First-principles data

| Crystal | Symmetry | Case | Theory | Remark | Result |
|---|---|---|---|---|---|
| ZnAlON | Pca21 | electrons | HSE06 + SOC | - | maximum power factor divided by relaxation time at 300 K 2.3 ×10¹⁰ W/(m K² s); maximum power factor divided by relaxation time at 600 K 6.3 ×10¹⁰ W/(m K² s); maximum power factor divided by relaxation time at 900 K 11 ×10¹⁰ W/(m K² s) |
| As4 Ba3 | Fdd2, #43 | - | r2SCAN+rVV10 | - | compression modulus 37 GPa |
| RbAgS | P63/mmc | - | DFT-PBEsol | doubtful: the gap is so narrow that the bands may be inverted | electron effective mass 0.07 m0 |
| Ga2 La1 Pt2 Sr1 | P$\bar{3}$m1, #164 | - | DFT-r2SCAN | - | mean atomic volume 23.5 Å^3/atom |